Compound  Symmetry  Functional  Remark  K/μ  Longitudinal elastic wave velocity (vl) [km/s]  Transverse elastic wave velocity vt [km/s]  Mean sound velocity vm [km/s]  θD [K]  Minimal lattice thermal conductivity (k_min) [W/m-K]
La₂Pd₄GeAs₃  P-4m2  DFT-r2SCAN  metallic, and in good metals electrons carry most of the heat  3.21  4.42  2.07  2.33  258  0.66
YBiV₂O₈  I-4m2  DFT-r2SCAN  -  2.93  6.01  2.91  3.27  406  1.1
Sr2CuGe  P21/m  DFT-r2SCAN  metallic, and in good metals electrons carry most of the heat  1.55  3.54  2.08  2.31  223  0.45
K17Fe5O16  Cm  r2SCAN+U  -  2.11  5.16  2.78  3.10  350  0.85
Hf₄MnIr₂  R-3m  DFT-r2SCAN  metallic, and in good metals electrons carry most of the heat  2.46  4.31  2.22  2.48  278  0.69
BiCrO3  Pnma  r2SCAN+U  -  2.18  5.91  3.16  3.53  463  1.3
Y₂Pd₃ZnSi₄  P-4m2  DFT-r2SCAN  metallic, and in good metals electrons carry most of the heat  2.96  5.40  2.61  2.93  339  0.89
MgMn₂Se₄  Fd-3m  DFT-r2SCAN  metallic, and in good metals electrons carry most of the heat  5.97  4.00  1.48  1.68  176  0.48